Q: What does r2SCAN+rVV10 give for C14H10N2O (P21, no. 4)?
A: The electron mass (at 7° from the normal to the bc plane) is 2.4 m_e, the electron mass (at 7° from c) is 7.8 m_e and the electron mass (along b) is 13 m_e.

Task: estimate the DFT-r2SCAN result for Al3Ca2Si3O13 (P21/m, no. 11).
Answer: electron mass (along b) 1.1 m_e and electron mass (at 3° from a) 6.3 m_e

Q: What does DFT-r2SCAN give for YbTiSbO6 (P312)?
A: The electron mass (in the ab plane) is 22 m_e and the electron mass (along c) is 12 m_e.

Task: estimate the DFT-r2SCAN result for AcNaOCl2 (P4/nmm, no. 129).
Answer: electron mass (in the ab plane) 0.48 m_e

Q: What does r2SCAN+rVV10 give for CdOH (C2/m, no. 12)?
A: The electron mass (at 18° from c) is 0.26 m_e, the electron mass (at 18° from the normal to the bc plane) is 0.53 m_e and the electron mass (along b) is 0.77 m_e.

Task: estimate the r2SCAN+rVV10 result for W3MoSe8 (P-6m2).
Answer: electron mass (in the ab plane) 0.61 m_e and electron mass (along c) 1.3 m_e

Q: What does r2SCAN+U give for ZnCrP2O7 (P21/c)?
A: The electron mass (along b) is 7.1 m_e and the electron mass (along a) is 44 m_e.